Calculated properties

DFT (r2SCAN) gives magnesium orthoarsenate (Mg3(AsO4)2) in P21/c, no. 14 an isochoric heat capacity CV at T = 50 K of 27 J/(mol K), an isochoric heat capacity CV at T = 100 K of 84 J/(mol K), an isochoric heat capacity CV at T = 200 K of 177 J/(mol K), an isochoric heat capacity CV at T = 298 K of 229 J/(mol K), an isochoric heat capacity CV at T = 600 K of 291 J/(mol K) and an isochoric heat capacity CV at T = 1000 K of 311 J/(mol K). Experiment gives Mg3(AsO4)2 (phase not stated) a heat capacity of 236.31 J/(mol K) (single crystal, 298.15 K).

DFT (r2SCAN) predicts that anatase TiO2 in I41/amd has an isochoric heat capacity CV at T = 50 K of 5.4 J/(mol K), an isochoric heat capacity CV at T = 100 K of 19.5 J/(mol K), an isochoric heat capacity CV at T = 200 K of 42.6 J/(mol K), an isochoric heat capacity CV at T = 298 K of 55.2 J/(mol K), an isochoric heat capacity CV at T = 600 K of 68.7 J/(mol K) and an isochoric heat capacity CV at T = 1000 K of 72.6 J/(mol K). Experiment gives it a heat capacity of 55.48 J/(mol K) (anatase, 298 K).